{"compound": "FeAl2", "space_group": "Cm, monoclinic", "system": "without spin polarization", "method": "r2SCAN", "mass density [g/cm3]": 4.86, "cohesive energy (E_coh) [eV atom⁻¹]": 4.15}
{"compound": "Rh3Au2Al4", "space_group": "I4/mmm, tetragonal", "system": "(001) surface plane, slab: large", "method": "r2SCAN", "DFT-r2SCAN adsorption energy of atomic fluorine [eV]": 0.72}
{"compound": "CsCuCoF6", "space_group": "C2/c, monoclinic", "system": "(10-1) surface plane", "method": "r2SCAN", "VBM depth below vacuum [eV]": 6.93}
{"compound": "CuGePS", "space_group": "R3m, rhombohedral", "system": "temperature: 300 K", "method": "r2SCAN", "cubic anharmonic force as a percentage of the harmonic force at classical thermal displacements": 17, "percentage contribution of four-phonon processes to the scattering of heat-carrying phonons": 12, "coherence contribution to lattice thermal conductivity in percent": 0.00}
{"compound": "CsAgO", "space_group": "I4/mmm, tetragonal", "system": "native O interstitial, under the most favorable growth conditions for the defect", "method": "r2SCAN+rVV10 with HSE06 band edges", "remark": "further charges may be stable", "formation energy for E_F in the middle of the band gap [eV]": 1.48}
{"compound": "Cr5B3", "space_group": "I4/mcm", "system": "-0.75% biaxial strain in the (001) plane", "method": "PBEsol", "electronic density of states near the Fermi level (within about 0.4 eV) [states/eV per atom]": 0.792, "E_strain [meV atom⁻¹]": 2.008, "⟨σ_∥⟩ (tension positive) [GPa]": -4.756}
{"compound": "Cs2Ag2BaI6", "space_group": "C2/m, monoclinic", "method": "r2SCAN+rVV10", "E_above_hull [meV atom⁻¹]": 88, "cohesive energy (E_coh) [eV atom⁻¹]": 2.96, "mass density [g/cm3]": 4.39, "formation energy per atom including spin-orbit coupling [eV atom⁻¹]": -1.234}
{"compound": "CoPd2Cu", "space_group": "R-3m, rhombohedral", "method": "r2SCAN", "saturation magnetisation μ_0M_s [T]": 0.54, "spin polarization P at the Fermi energy [%]": -67}
{"compound": "Sr2MgAg3Bi4", "space_group": "P-4m2", "method": "r2SCAN+rVV10", "ρλ figure of merit along the worst transport axis [×10⁻¹⁶ Ω m²]": 454}
{"compound": "Mn2Au10AlIn", "space_group": "I4/mmm", "method": "PBEsol", "remark": "doubtful", "mean distance to the closest neighbouring atom [Å]": 2.738, "unit-cell parameter a [Å]": 5.718}
{"compound": "Zn3Fe4Mo6O24", "space_group": "P-1", "method": "r2SCAN+U", "⟨q_Bader⟩(Zn) [e]": 1.42, "⟨q_Bader⟩(Fe) [e]": 1.56, "⟨q_Bader⟩(Mo) [e]": 2.69, "⟨q_Bader⟩(O) [e]": -1.11}
{"compound": "Pb6Ta8O25", "space_group": "C2, monoclinic", "method": "HSE06", "magnetic moment per atom [Bohr magnetons per atom]": 0.00}
{"compound": "Y2AlVO6", "space_group": "P21/c", "method": "r2SCAN+U shifted to the HSE06 gap", "refractive index in the long-wavelength limit": 1.99, "ion-clamped dielectric constant": 3.94, "n(589 nm)": 2.02, "static electronic birefringence": 0.017, "birefringence Δn at 589 nm": 0.019, "V_d": 40}
{"compound": "CoPd3", "space_group": "P4/mmm, tetragonal", "system": "biaxially strained by +2% in the (001) plane, cell otherwise fixed", "method": "PBEsol", "magnetic moment per atom [Bohr magnetons per atom]": 0.75, "observed": "unstrained CoPd3 (phase not stated): saturation moment per atom = 0.85 μB (extrapolated to 0 K and infinite field, magnetic induction)"}
{"compound": "Al2Sn3N4", "space_group": "P-3m1, trigonal", "method": "r2SCAN+rVV10", "ΔH_f [eV atom⁻¹]": -0.54}
{"compound": "A15 Nb3Os", "space_group": "Pm-3n", "system": "(100) surface", "method": "r2SCAN", "adsorption energy of the undissociated CH4 molecule with the r²SCAN meta-GGA [eV]": -0.19}